Calculated properties

Q: What does r²SCAN give for a neutral O vacancy in LaCuOTe [P4/nmm] (O-rich)?
A: The unrelaxed formation energy is 6.77 eV and the change of net moment is 0.0 μB.

Task: estimate the r²SCAN result for a neutral vacant Pd site in MgPd5P [#123] (Pd-rich chemical potentials, position 4i, (x, y, z) = (0, 0.5, 0.3)).
Answer: unrelaxed formation energy 1.56 eV and change of net moment 0.0 μB

Task: estimate the r²SCAN result for a neutral vacant O site in Bi4O7 [#2] (O-rich chemical potentials, position 2i, (x, y, z) = (0.29, 0.05, 0.44)).
Answer: unrelaxed formation energy 2.17 eV and change of net moment 0.0 μB

Q: What does r2SCAN+rVV10 give for a neutral vacant Te site in C4H20MnN4Te2 [#15] (at the Te-rich extreme)?
A: The unrelaxed formation energy is 1.42 eV and the change of net moment is 0.0 μB.

Task: estimate the r²SCAN result for a neutral vacant Al site in InAl7N8 [#8] (4b position, fractional coordinates (0.34, 0.25, 0.18), aluminum-rich conditions).
Answer: unrelaxed formation energy 10.21 eV and change of net moment 3 μB

Task: estimate the r²SCAN result for a neutral vacant O site in BaSrTi2O6 [#123] (1d site (0.5, 0.5, 0.5), under O-rich conditions).
Answer: unrelaxed formation energy 6.31 eV and change of net moment 0.0 μB

Task: estimate the r²SCAN result for a neutral Ta vacancy in HfTa3C4 [Pm-3m] (Ta-rich).
Answer: unrelaxed formation energy 5.39 eV and change of net moment 0.0 μB

Task: estimate the r²SCAN result for a neutral vacant O site in CaAl2O4 [#11] (2e (0.14, 0.25, 0.07), O-rich environment).
Answer: unrelaxed formation energy 7.31 eV and change of net moment 0.0 μB

Q: What does r²SCAN give for a neutral vacant O site in La4O4Se2S [#38] (Wyckoff 4c, x = 0.24, y = 0, z = 0.09, oxygen-rich)?
A: The unrelaxed formation energy is 6.99 eV and the change of net moment is 0.0 μB.

Q: What does r²SCAN give for a neutral vacant B site in LaB6 [#221] (at the B-rich extreme)?
A: The unrelaxed formation energy is 3.61 eV.

Task: estimate the r²SCAN result for a neutral vacant Nb site in A15 Nb3Ge (at the Nb-rich extreme).
Answer: unrelaxed formation energy 2.06 eV

Q: What does r²SCAN give for a neutral Zr vacancy in Zr6ON [R32] (site 9d at 0.34 0 0, Zr-rich)?
A: The unrelaxed formation energy is 3.23 eV and the change of net moment is 0.0 μB.

Q: What does r²SCAN give for a neutral Ag vacancy in Ag2Cu2O3 [I41/amd] (Ag-rich)?
A: The unrelaxed formation energy is 0.78 eV and the change of net moment is 1 μB.

Q: What does r²SCAN give for a neutral La vacancy in LaAlO3 [I4/mcm] (La-rich)?
A: The unrelaxed formation energy is 14.87 eV.

Q: What does r²SCAN give for a neutral vacant Cr site in A15 Cr3Ge (at the Cr-rich extreme)?
A: The unrelaxed formation energy is 0.88 eV and the change of net moment is 2.3 μB.

Task: estimate the r²SCAN result for a neutral vacant Cu site in L21 Cu2ZrAl (at the Cu-rich extreme).
Answer: unrelaxed formation energy 0.82 eV and change of net moment 0.0 μB

Task: estimate the r²SCAN result for a neutral vacant O site in InGa3O6 [#2] (O-rich chemical potentials, position 2i, (x, y, z) = (0.3, 0.68, 0.6)).
Answer: unrelaxed formation energy 4.91 eV and change of net moment 0.0 μB

Q: What does r²SCAN give for a neutral Fe vacancy in Fe5Si2B [I4/mcm] (site 4b at 0 0.5 0.25, Fe-rich)?
A: The unrelaxed formation energy is 1.40 eV and the change of net moment is 2.9 μB.

Q: What does r²SCAN give for a neutral vacant Ti site in Ti9SnO20 [#12] (Ti-rich chemical potentials, position 4i, (x, y, z) = (0.4, 0, 0.4))?
A: The unrelaxed formation energy is 17.59 eV and the change of net moment is 2 μB.